First-principles data

According to B3LYP, layered perovskite Nd2Ti2O7 has a unit cell volume (44 atoms) of 561.4 Å³. According to r2SCAN meta-GGA, Pb4SnSSe4 in No. 12 has a unit cell volume of 569.1 Å³ and a number of formula units Z of 2. At the PET-OMat-S (machine-learned potential) level, intermetallic Zr2PdAl3 in No. 166 shows a unit cell volume (hexagonal axes, 18 atoms) of 315.1 Å³. At the r²SCAN+D3(BJ)-ATM level, YbPtGe (ytterbium platinum germanide) in No. 62 shows a unit cell volume (Z = 4) of 226.9 Å³. At the GGA-PBEsol level, Mo3CrN4 (molybdenum chromium nitride) in No. 164 shows a unit cell volume (8 atoms) of 74.60 Å³. According to r2SCAN meta-GGA, intermetallic TiIrPt2 in No. 123 has a unit cell volume (Z = 1) of 58.92 Å³. According to r2SCAN meta-GGA, intermetallic Cs2KBi in No. 194 has a unit cell volume of 428.2 Å³, a number of atoms in the cell of 8 and a volume per atom of 53.52 Å³. According to mBEEF, intermetallic Nb2V3Al in No. 166 has a unit cell volume (hexagonal axes) of 270.6 Å³ and a number of formula units Z of 3. According to GGA-PBEsol, Nb2Ru in P4/mmm has a unit cell volume (6 atoms) of 96.78 Å³. At the HSE06 hybrid DFT level, intermetallic BaCuZnGa in No. 160 shows a unit cell volume (hexagonal axes, 12 atoms) of 291.8 Å³ and a volume per atom of 24.32 Å³. At the vdW-DF-C09 level, matlockite-type SrFBr in No. 129 shows a unit cell volume (Z = 2) of 128.4 Å³ and a volume per atom of 21.40 Å³. According to rev-vdW-DF2, α-GeSe has a unit cell volume (8 atoms) of 187.2 Å³. According to GGA-PBEsol, SnSi7C8 in P3m1 has a unit cell volume of 175.8 Å³, a number of formula units Z of 1 and a volume per atom of 10.98 Å³. At the r2SCAN meta-GGA level, Ti2Rh6B (titanium rhodium boride) in No. 123 shows a unit cell volume (9 atoms) of 121.5 Å³. According to r²SCAN+U, BiNiO3 (bismuth nickel oxide) in No. 2 has a unit cell volume (20 atoms) of 236.4 Å³ and a volume per atom of 11.82 Å³. According to r2SCAN meta-GGA, YHg2Ga2 in I4/mmm has a unit cell volume (Z = 2) of 217.5 Å³.